Q: What does MACE-MPA-0+D3(BJ) (machine-learned potential) give for AsSCl (#11)?
A: The unit cell volume (Z = 2) is 146.3 Å³.

Q: What does PBEsol give for CuAu₄Pd₃ (#12)?
A: The unit cell volume (Z = 2) is 246.0 Å³.

Q: What does r²SCAN+rVV10 give for MnC₁₀O₂N₈H₈ (#2)?
A: The unit cell volume is 308.3 Å³ and the number of formula units Z is 1.

Q: What does rVV10 give for MgYCu4 (F-43m)?
A: The unit cell volume (Z = 4) is 384.1 Å³ and the volume per atom is 16.00 Å³.